Computed values

Formula	Symmetry	Functional	Result
tetragonal YSc2Ag	P4mm, tetragonal	r²SCAN	formation energy relative to the convex hull 63 meV atom⁻¹; cohesive energy 3.86 eV per atom; electronic DOS g(EF) 0.86 per eV per atom; unenhanced Sommerfeld coefficient γ 8.12 mJ/(mol K²); mass density 4.83 g/cm3
Hf2RhCu3	P4mm	r²SCAN	formation energy relative to the convex hull 62 meV atom⁻¹; cohesive energy 5.34 eV per atom; electronic DOS g(EF) 0.41 per eV per atom; unenhanced Sommerfeld coefficient γ 5.76 mJ/(mol K²); mass density 11.84 g/cm3; E_form (SOC) -0.372 eV per atom
rhombohedral Ba3Rh7Si2	R-3m, rhombohedral	r²SCAN	formation energy relative to the convex hull 0.0 meV atom⁻¹; cohesive energy 5.03 eV per atom; electronic DOS g(EF) 0.53 per eV per atom; unenhanced Sommerfeld coefficient γ 15.1 mJ/(mol K²); mass density 8.64 g/cm3
orthorhombic La7Pt2Ge2	Imm2, orthorhombic	r²SCAN	formation energy relative to the convex hull 72 meV atom⁻¹; cohesive energy 5.09 eV per atom; electronic DOS g(EF) 0.80 per eV per atom; unenhanced Sommerfeld coefficient γ 20.7 mJ/(mol K²); mass density 7.66 g/cm3; E_form (SOC) -0.839 eV per atom
Th2GeSe	R-3m	r2SCAN+rVV10	formation energy relative to the convex hull 0.0 meV atom⁻¹; cohesive energy 6.27 eV per atom; electronic DOS g(EF) 0.62 per eV per atom; unenhanced Sommerfeld coefficient γ 5.88 mJ/(mol K²); mass density 9.40 g/cm3; E_form (SOC) -1.395 eV per atom
orthorhombic Sc2ZrCo	Cmcm, orthorhombic	r²SCAN	formation energy relative to the convex hull 52 meV atom⁻¹; cohesive energy 4.74 eV per atom; electronic DOS g(EF) 0.81 per eV per atom; unenhanced Sommerfeld coefficient γ 7.64 mJ/(mol K²); mass density 4.95 g/cm3
orthorhombic Y3BC3	Cmcm, orthorhombic	r²SCAN	formation energy relative to the convex hull 0.0 meV atom⁻¹; cohesive energy 6.50 eV per atom; electronic DOS g(EF) 0.09 per eV per atom; unenhanced Sommerfeld coefficient γ 1.54 mJ/(mol K²); mass density 4.91 g/cm3
cubic PdCuZnAl	F-43m, cubic	r²SCAN	formation energy relative to the convex hull 54 meV atom⁻¹; cohesive energy 3.73 eV per atom; electronic DOS g(EF) 0.26 per eV per atom; unenhanced Sommerfeld coefficient γ 2.44 mJ/(mol K²); mass density 8.10 g/cm3
monoclinic Hf3TaSb	C2/m, monoclinic	r²SCAN	formation energy relative to the convex hull 102 meV atom⁻¹; cohesive energy 6.17 eV per atom; electronic DOS g(EF) 0.76 per eV per atom; unenhanced Sommerfeld coefficient γ 9.00 mJ/(mol K²); mass density 13.3 g/cm3; E_form (SOC) -0.253 eV per atom
monoclinic KVS3	P21/m, monoclinic	r2SCAN+rVV10	formation energy relative to the convex hull 66 meV atom⁻¹; cohesive energy 4.12 eV per atom; electronic DOS g(EF) 0.06 per eV per atom; unenhanced Sommerfeld coefficient γ 0.70 mJ/(mol K²); mass density 2.58 g/cm3
orthorhombic Ru3PdGa4	Pmmm, orthorhombic	r²SCAN	formation energy relative to the convex hull 2 meV atom⁻¹; cohesive energy 4.74 eV per atom; electronic DOS g(EF) 0.31 per eV per atom; unenhanced Sommerfeld coefficient γ 5.84 mJ/(mol K²); mass density 10.46 g/cm3
tetragonal CaYAuIn	P4mm, tetragonal	r²SCAN	formation energy relative to the convex hull 29 meV atom⁻¹; cohesive energy 3.75 eV per atom; electronic DOS g(EF) 0.53 per eV per atom; unenhanced Sommerfeld coefficient γ 5.04 mJ/(mol K²); mass density 7.18 g/cm3; E_form (SOC) -0.753 eV per atom
monoclinic Ca6CuAu3	P21/m, monoclinic	r²SCAN	formation energy relative to the convex hull 85 meV atom⁻¹; cohesive energy 3.17 eV per atom; electronic DOS g(EF) 0.67 per eV per atom; unenhanced Sommerfeld coefficient γ 15.8 mJ/(mol K²); mass density 5.19 g/cm3; E_form (SOC) -0.517 eV per atom
rhombohedral CoNi2PdAl4	R-3m, rhombohedral	r²SCAN	formation energy relative to the convex hull 45 meV atom⁻¹; cohesive energy 4.72 eV per atom; electronic DOS g(EF) 0.40 per eV per atom; unenhanced Sommerfeld coefficient γ 7.52 mJ/(mol K²); mass density 6.54 g/cm3
monoclinic K5WO6	C2/m, monoclinic	r²SCAN	formation energy relative to the convex hull 92 meV atom⁻¹; cohesive energy 4.32 eV per atom; electronic DOS g(EF) 0.66 per eV per atom; unenhanced Sommerfeld coefficient γ 18.7 mJ/(mol K²); mass density 3.88 g/cm3; E_form (SOC) -1.872 eV per atom
tetragonal CaAg3Zn	I4mm, tetragonal	r²SCAN	formation energy relative to the convex hull 65 meV atom⁻¹; cohesive energy 2.59 eV per atom; electronic DOS g(EF) 0.39 per eV per atom; unenhanced Sommerfeld coefficient γ 4.55 mJ/(mol K²); mass density 6.85 g/cm3